First-principles data

## SrAl$_2$SiO$_3$N$_2$ in P2$_1$2$_1$2$_1$
r2SCAN results
remark: signs depend on the cell's orientation
Pockels coefficient (r52): 0.58 pm/V
Pockels coefficient (r41): 0.25 pm/V
Pockels coefficient (r63): 0.17 pm/V

## Ca$_3$P$_4$ in Fdd2
r2SCAN results
remark: signs depend on the cell's orientation
Pockels coefficient (r51): -1.91 pm/V
Pockels coefficient (r33): -1.85 pm/V
Pockels coefficient (r13): -1.29 pm/V
Pockels coefficient (r23): 1.26 pm/V
Pockels coefficient (r42): 0.36 pm/V

## PrBS3 in Pna21
r2SCAN results
remark: signs depend on the cell's orientation
Pockels coefficient (r42): -4.72 pm/V
Pockels coefficient (r23): -3.71 pm/V
Pockels coefficient (r33): 2.79 pm/V
Pockels coefficient (r51): -0.21 pm/V
Pockels coefficient (r13): -0.09 pm/V

## bertrandite Be$_4$Si$_2$O$_7$(OH)$_2$
r2SCAN results
remark: signs depend on the cell's orientation
Pockels coefficient (r33): 0.98 pm/V
Pockels coefficient (r23): 0.55 pm/V
Pockels coefficient (r13): 0.33 pm/V
Pockels coefficient (r42): 0.19 pm/V
Pockels coefficient (r51): 0.05 pm/V